Compound; Space group; Theory; Result
Y2CrMnSi2C; Cm, No. 8; DFT-r2SCAN; "plasma energy ħω_p 1.78 eV; root mean square (RMS) electron velocity on the Fermi surface 3.02 ×10⁵ m/s; ρ0λ product 49.8 ×10⁻¹⁶ Ω m²; min. plasma freq. 0.75 eV; maximum plasma frequency 2.84 eV; ρλ product along the best axis 20.4 ×10⁻¹⁶ Ω m²"
YTiP; P4/nmm; DFT-r2SCAN; "plasma energy ħω_p 3.42 eV; root mean square (RMS) electron velocity on the Fermi surface 4.04 ×10⁵ m/s; ρ0λ product 17.8 ×10⁻¹⁶ Ω m²; min. plasma freq. 2.21 eV; maximum plasma frequency 3.88 eV; ρλ product along the best axis 13.6 ×10⁻¹⁶ Ω m²"
Y8GaSe4S3; R-3m; DFT-r2SCAN; "plasma energy ħω_p 3.06 eV; root mean square (RMS) electron velocity on the Fermi surface 5.38 ×10⁵ m/s; ρ0λ product 30.4 ×10⁻¹⁶ Ω m²; min. plasma freq. 2.39 eV; maximum plasma frequency 3.34 eV; ρλ product along the best axis 26.0 ×10⁻¹⁶ Ω m²"
Sc3Mg3CuGe2; P-62m, No. 189; DFT-r2SCAN; "plasma energy ħω_p 1.80 eV; root mean square (RMS) electron velocity on the Fermi surface 2.99 ×10⁵ m/s; ρ0λ product 51.7 ×10⁻¹⁶ Ω m²; min. plasma freq. 1.36 eV; maximum plasma frequency 2.47 eV; ρλ product along the best axis 32.4 ×10⁻¹⁶ Ω m²"
Co21B6Sb2; Fm-3m; DFT-r2SCAN; "plasma energy ħω_p 2.62 eV; root mean square (RMS) electron velocity on the Fermi surface 1.70 ×10⁵ m/s; ρ0λ product 14.9 ×10⁻¹⁶ Ω m²; transport spin polarization Pt 55 %"
MgMnB4; Cmmm, No. 65; DFT-r2SCAN; "plasma energy ħω_p 0.54 eV; root mean square (RMS) electron velocity on the Fermi surface 1.25 ×10⁵ m/s; ρ0λ product 238 ×10⁻¹⁶ Ω m²; min. plasma freq. 0.46 eV; maximum plasma frequency 0.58 eV; ρλ product along the best axis 191 ×10⁻¹⁶ Ω m²"
Ta4NiSi; P4/mcc, No. 124; DFT-r2SCAN; "plasma energy ħω_p 2.42 eV; root mean square (RMS) electron velocity on the Fermi surface 2.23 ×10⁵ m/s; ρ0λ product 21.0 ×10⁻¹⁶ Ω m²; min. plasma freq. 2.02 eV; maximum plasma frequency 3.07 eV; ρλ product along the best axis 14.4 ×10⁻¹⁶ Ω m²"
Hf2Nb3Si4; P21/c; DFT-r2SCAN; "plasma energy ħω_p 3.12 eV; root mean square (RMS) electron velocity on the Fermi surface 4.38 ×10⁵ m/s; ρ0λ product 23.4 ×10⁻¹⁶ Ω m²; min. plasma freq. 2.88 eV; maximum plasma frequency 3.41 eV; ρλ product along the best axis 20.0 ×10⁻¹⁶ Ω m²"
Ni4IrGa5; P4/mmm; DFT-r2SCAN; "plasma energy ħω_p 5.77 eV; root mean square (RMS) electron velocity on the Fermi surface 6.44 ×10⁵ m/s; ρ0λ product 9.83 ×10⁻¹⁶ Ω m²; min. plasma freq. 5.48 eV; maximum plasma frequency 5.91 eV; ρλ product along the best axis 9.29 ×10⁻¹⁶ Ω m²"
ScZrPtCu; F-43m; DFT-r2SCAN; "plasma energy ħω_p 3.57 eV; root mean square (RMS) electron velocity on the Fermi surface 3.25 ×10⁵ m/s; ρ0λ product 13.4 ×10⁻¹⁶ Ω m²"
La4SbAsSe2; P2/m; r2SCAN+rVV10; "plasma energy ħω_p 3.63 eV; root mean square (RMS) electron velocity on the Fermi surface 6.19 ×10⁵ m/s; ρ0λ product 24.1 ×10⁻¹⁶ Ω m²; min. plasma freq. 3.43 eV; maximum plasma frequency 3.85 eV; ρλ product along the best axis 21.8 ×10⁻¹⁶ Ω m²"
Ti3NbC2; R-3m, No. 166; DFT-r2SCAN; "plasma energy ħω_p 3.77 eV; root mean square (RMS) electron velocity on the Fermi surface 3.09 ×10⁵ m/s; ρ0λ product 11.8 ×10⁻¹⁶ Ω m²; min. plasma freq. 3.65 eV; maximum plasma frequency 3.83 eV; ρλ product along the best axis 11.5 ×10⁻¹⁶ Ω m²"
Ti5TaSn2; I4/mmm; DFT-r2SCAN; "plasma energy ħω_p 2.89 eV; root mean square (RMS) electron velocity on the Fermi surface 2.91 ×10⁵ m/s; ρ0λ product 18.9 ×10⁻¹⁶ Ω m²; min. plasma freq. 2.88 eV; maximum plasma frequency 2.91 eV; ρλ product along the best axis 16.6 ×10⁻¹⁶ Ω m²"
SrCaZn; P4/mmm, No. 123; DFT-r2SCAN; "plasma energy ħω_p 3.93 eV; root mean square (RMS) electron velocity on the Fermi surface 5.14 ×10⁵ m/s; ρ0λ product 18.2 ×10⁻¹⁶ Ω m²; min. plasma freq. 3.81 eV; ρλ product along the best axis 17.4 ×10⁻¹⁶ Ω m²"
Pd6AgAs; C2/m, No. 12; DFT-r2SCAN; "plasma energy ħω_p 4.49 eV; root mean square (RMS) electron velocity on the Fermi surface 4.74 ×10⁵ m/s; ρ0λ product 12.8 ×10⁻¹⁶ Ω m²; min. plasma freq. 4.23 eV; maximum plasma frequency 4.64 eV; ρλ product along the best axis 11.2 ×10⁻¹⁶ Ω m²"
L12 NbZn3; -; DFT-r2SCAN; "plasma energy ħω_p 4.70 eV; root mean square (RMS) electron velocity on the Fermi surface 6.30 ×10⁵ m/s; ρ0λ product 14.8 ×10⁻¹⁶ Ω m²"
BaIr2GaSi; P4/nmm; DFT-r2SCAN; "plasma energy ħω_p 3.76 eV; root mean square (RMS) electron velocity on the Fermi surface 5.69 ×10⁵ m/s; ρ0λ product 20.4 ×10⁻¹⁶ Ω m²; min. plasma freq. 3.49 eV; maximum plasma frequency 3.89 eV; ρλ product along the best axis 18.7 ×10⁻¹⁶ Ω m²"
TiWSi; Pnma; DFT-r2SCAN; "plasma energy ħω_p 3.26 eV; root mean square (RMS) electron velocity on the Fermi surface 3.85 ×10⁵ m/s; ρ0λ product 19.0 ×10⁻¹⁶ Ω m²; min. plasma freq. 2.78 eV; maximum plasma frequency 3.66 eV; ρλ product along the best axis 15.2 ×10⁻¹⁶ Ω m²"
Sr2ZrPd3Sb4; P-4m2; DFT-r2SCAN; "plasma energy ħω_p 3.01 eV; root mean square (RMS) electron velocity on the Fermi surface 4.04 ×10⁵ m/s; ρ0λ product 30.2 ×10⁻¹⁶ Ω m²; min. plasma freq. 0.92 eV; maximum plasma frequency 3.63 eV; ρλ product along the best axis 21.8 ×10⁻¹⁶ Ω m²"
Zr2IrAs; P2_1/m, No. 11; DFT-r2SCAN; "plasma energy ħω_p 3.33 eV; root mean square (RMS) electron velocity on the Fermi surface 3.79 ×10⁵ m/s; ρ0λ product 18.4 ×10⁻¹⁶ Ω m²; min. plasma freq. 2.86 eV; maximum plasma frequency 3.87 eV; ρλ product along the best axis 15.3 ×10⁻¹⁶ Ω m²"
Sc2MoMn3; C2/m, No. 12; DFT-r2SCAN; "plasma energy ħω_p 1.71 eV; root mean square (RMS) electron velocity on the Fermi surface 1.45 ×10⁵ m/s; ρ0λ product 27.3 ×10⁻¹⁶ Ω m²; min. plasma freq. 1.37 eV; maximum plasma frequency 1.93 eV; ρλ product along the best axis 22.8 ×10⁻¹⁶ Ω m²"
BaIn(AsO4)2; C2/m, No. 12; DFT-r2SCAN; "plasma energy ħω_p 1.08 eV; root mean square (RMS) electron velocity on the Fermi surface 1.38 ×10⁵ m/s; ρ0λ product 67.6 ×10⁻¹⁶ Ω m²; min. plasma freq. 0.32 eV; maximum plasma frequency 1.74 eV; ρλ product along the best axis 29.8 ×10⁻¹⁶ Ω m²"
Zr4C2BiS; P-6m2, No. 187; DFT-r2SCAN; "plasma energy ħω_p 4.23 eV; root mean square (RMS) electron velocity on the Fermi surface 6.20 ×10⁵ m/s; ρ0λ product 18.1 ×10⁻¹⁶ Ω m²; min. plasma freq. 2.31 eV; maximum plasma frequency 4.91 eV; ρλ product along the best axis 13.8 ×10⁻¹⁶ Ω m²"
SiBiP; Pc, No. 7; r2SCAN+rVV10; "plasma energy ħω_p 5.09 eV; root mean square (RMS) electron velocity on the Fermi surface 13.7 ×10⁵ m/s; ρ0λ product 26.0 ×10⁻¹⁶ Ω m²; min. plasma freq. 0.36 eV; maximum plasma frequency 6.44 eV; ρλ product along the best axis 16.2 ×10⁻¹⁶ Ω m²"
La2PtAu3; Pmm2; DFT-r2SCAN; "plasma energy ħω_p 4.43 eV; root mean square (RMS) electron velocity on the Fermi surface 5.54 ×10⁵ m/s; ρ0λ product 14.8 ×10⁻¹⁶ Ω m²; min. plasma freq. 3.79 eV; maximum plasma frequency 4.89 eV; ρλ product along the best axis 12.6 ×10⁻¹⁶ Ω m²"
MgZn5; P6/mmm; DFT-r2SCAN; "plasma energy ħω_p 7.32 eV; root mean square (RMS) electron velocity on the Fermi surface 10.2 ×10⁵ m/s; ρ0λ product 10.3 ×10⁻¹⁶ Ω m²; min. plasma freq. 7.24 eV; maximum plasma frequency 7.49 eV; ρλ product along the best axis 9.94 ×10⁻¹⁶ Ω m²"
Zr6MoZn; I4/mmm; DFT-r2SCAN; "plasma energy ħω_p 3.47 eV; root mean square (RMS) electron velocity on the Fermi surface 3.42 ×10⁵ m/s; ρ0λ product 15.0 ×10⁻¹⁶ Ω m²; min. plasma freq. 2.87 eV; maximum plasma frequency 3.73 eV; ρλ product along the best axis 13.0 ×10⁻¹⁶ Ω m²"
Sr2Ni3RhGe4; P-4m2, No. 115; DFT-r2SCAN; "plasma energy ħω_p 4.33 eV; root mean square (RMS) electron velocity on the Fermi surface 5.27 ×10⁵ m/s; ρ0λ product 14.2 ×10⁻¹⁶ Ω m²; min. plasma freq. 3.09 eV; maximum plasma frequency 4.83 eV; ρλ product along the best axis 11.0 ×10⁻¹⁶ Ω m²"
SrLa2In9; P4/mmm; DFT-r2SCAN; "plasma energy ħω_p 5.37 eV; root mean square (RMS) electron velocity on the Fermi surface 7.59 ×10⁵ m/s; ρ0λ product 13.9 ×10⁻¹⁶ Ω m²; min. plasma freq. 5.31 eV; maximum plasma frequency 5.41 eV; ρλ product along the best axis 13.6 ×10⁻¹⁶ Ω m²"
W2Pd3Pt; Pmm2, No. 25; DFT-r2SCAN; "plasma energy ħω_p 5.32 eV; root mean square (RMS) electron velocity on the Fermi surface 5.42 ×10⁵ m/s; ρ0λ product 10.3 ×10⁻¹⁶ Ω m²; min. plasma freq. 3.44 eV; maximum plasma frequency 6.96 eV; ρλ product along the best axis 6.38 ×10⁻¹⁶ Ω m²"
ZrNiPdAl; P-3m1, No. 164; DFT-r2SCAN; "plasma energy ħω_p 4.23 eV; root mean square (RMS) electron velocity on the Fermi surface 4.14 ×10⁵ m/s; ρ0λ product 12.2 ×10⁻¹⁶ Ω m²; min. plasma freq. 3.38 eV; maximum plasma frequency 4.59 eV; ρλ product along the best axis 10.7 ×10⁻¹⁶ Ω m²"
Sr2Mg6Zn3; P-62m, No. 189; DFT-r2SCAN; "plasma energy ħω_p 4.67 eV; root mean square (RMS) electron velocity on the Fermi surface 5.72 ×10⁵ m/s; ρ0λ product 14.2 ×10⁻¹⁶ Ω m²; min. plasma freq. 3.94 eV; maximum plasma frequency 5.86 eV; ρλ product along the best axis 10.2 ×10⁻¹⁶ Ω m²"